Calculated properties

formula  space group  system  functional  remark  result  measured
intermetallic Co2Cu3Fe3  Pm, No. 6  -  PET-OMat-S (machine-learned potential)  without LO-TO splitting  top zone-centre optical mode 269 cm-1  -
CrPTeS3  C2/m, No. 12  -  r2SCAN+rVV10  -  square root of the per-axis mean-square displacement (MSD) of Cr at 298 K 0.103 angstrom; square root of the per-axis mean-square displacement (MSD) of P at 298 K 0.104 angstrom; square root of the per-axis mean-square displacement (MSD) of Te at 298 K 0.104 angstrom; square root of the per-axis mean-square displacement (MSD) of S at 298 K 0.124 angstrom  -
intermetallic NiPd14Ag  Amm2, No. 38  -  DFT (r2SCAN)  -  Bader volume averaged over Ni sites 11.6 Å^3; Bader volume averaged over Pd sites 15.2 Å^3; Bader volume averaged over Ag sites 14.7 Å^3  -
yttrium tantalum oxide (YTaO4)  P21/c, No. 14  -  DFT (r2SCAN)  -  occupation n_4d per Y atom 1.1; barycentre of the filled part of the Y 4d band referenced to the valence band edge E_v -2.43 eV; occupation n_5d per Ta atom 2.3; barycentre of the filled part of the Ta 5d band referenced to the valence band edge E_v -3.48 eV; occupation n_2p per O atom 4.9; barycentre of the filled part of the O 2p band referenced to the valence band edge E_v -1.93 eV  -
intermetallic CaPdCd  Pnma, No. 62  -  DFT (r2SCAN)  -  phonon cutoff energy 23 meV  -
ZrMn6GaSn5  P-6m2  -  DFT (r2SCAN)  -  α_sol (flat surface) 42 %; light transmittance τ_v of a layer of thickness 200 nm under daylight illumination 0.00 %; localized surface plasmon resonance quality factor −ε_1/ε_2 at 555 nm 0.03; reflectivity at 555 nm 54 %  -
Sr5As2OSe  Cmc21, No. 36  at 300 kelvin  r2SCAN+rVV10  -  median speed of the phonons responsible for heat conduction along the easiest heat-flow direction 1.6 km/s; median lifetime of heat-carrying phonons along the direction of highest thermal conductivity 4.7 ps  -
intermetallic Mg2Ga  Cmcm, No. 63  -  DFT (r2SCAN)  -  unscreened Drude plasma energy 6.79 eV; minimum unscreened plasma energy over polarizations 5.22 eV; lowest plasmon energy 12.46 eV; localized surface plasmon resonance quality factor −ε_1/ε_2 at 633 nm 1.1; solar absorptance of an opaque sample 19 %; VLT (10 nm film) 12 %  -
Li3SbO4  I-43m  -  DFT (r2SCAN)  -  shear modulus 69 GPa; elastic modulus (E) 169 GPa  -
cubic CaF2(110) covered by trigonal SiO2(10-10)  -  -  r2SCAN+rVV10  -  shortest interatomic distance across the interface 1.62 angstrom  -
Ga on top of GaSb(001)  -  -  r2SCAN with HSE06 band edges  this method failed a lab check: a barrier's change between two contacts on one III–V crystal; this method failed a lab check: a barrier's change between two nitrides or other such compounds on Si or Ge  electron Schottky barrier 0.504 eV; hole Schottky barrier 0.0339 eV  Ga on GaSb: Schottky barrier for electrons 0.47 eV (single crystal, (110) face, in situ cleaved, n-type, UPS)
amorphous (Hf0.64Ti0.36)O2  -  -  r2SCAN+rVV10  a learned potential made the glass; this method failed its lab check; its conductivities tend to be low  600 K thermal conductivity by the Allen-Feldman (AF) method 1.05 W/mK  -
intermetallic FeCo3  Fm-3m, No. 225  -  DFT (r2SCAN)  -  L* value 79; CIELAB a* -3; CIE 1976 b* coordinate 5  -
magnesium titanium ruthenium sulfide (MgTiRuS4)  Imma, No. 74  (121) facet  DFT (r2SCAN)  perhaps lowered by a distortion  surface formation energy 0.5 J/m2  -
potassium sodium lithium phosphide (K8NaLi3P4)  Imm2, No. 44  -  DFT (LDA)  doubtful: it includes the strain energy of another functional's geometry  formation enthalpy -0.4 eV per atom  -
Ca2Al2SnSi6O18(OH)2·2H2O  P21/c  -  DFT (r2SCAN)  -  occupation n_1s per H atom 0.3; barycentre of the filled part of the H 1s band referenced to the valence band edge E_v -6.51 eV; occupation n_3p per Si atom 0.9; barycentre of the filled part of the Si 3p band referenced to the valence band edge E_v -4.35 eV; occupation n_2p per O atom 5.2; barycentre of the filled part of the O 2p band referenced to the valence band edge E_v -2.67 eV  -
calcium aluminum telluride (Ca3Al2Te6)  R3, No. 146  (0001) biaxial strain, ε = -1%  DFT-PBEsol  -  min. optical phonon freq. at Γ (imag. as negative) 36.44 cm-1  -
sodium yttrium plutonium oxide (Na3Y2PuO6)  C2/m, No. 12  -  hybrid DFT (HSE06)  -  calculated E_g 3.0 eV  -
amorphous Si0.34C0.3N0.36:H (50 at.% H, mass density 1.943 g cm⁻³)  -  -  r2SCAN+rVV10  a learned potential made the glass; this method failed its lab check; its conductivities tend to be low  k_AF (T = 300 K) 0.782 W/mK; thermal diffusivity α at 300 K 0.375 mm²/s  -
intermetallic PaInBi2  P4/mmm, No. 123  -  r2SCAN+rVV10  -  total DOS at the Fermi energy calculated with SOC 0.58 per eV per atom  -
Al4Ti3O12  R-3  -  TM  -  hole effective mass m_h* harmonically averaged over directions 1.034 m₀  -
scandium gallium oxide (ScGaO3)  Pnma, No. 62  -  hybrid DFT (HSE06)  -  calculated E_g 6.2 eV  -
CsCaCO3F  P-6m2, No. 187  -  DFT (r2SCAN)  -  min. optical phonon freq. at Γ (imag. as negative) -100.3 cm-1; mean electronic dielectric constant ε_∞ 2.528; static refractive index n(0) averaged over directions 1.590; n_e − n_o -0.107  -
Ce(HPO3)2  P-3m1, No. 164  -  r2SCAN+rVV10 shifted to the HSE06 gap  -  static refractive index n(0) 1.79; ε_∞ 3.19; index of refraction n for 589 nm light 1.85; long-wavelength refractive-index anisotropy 0.117; optical anisotropy Δn (589 nm) 0.142; Abbe number V_d 15  -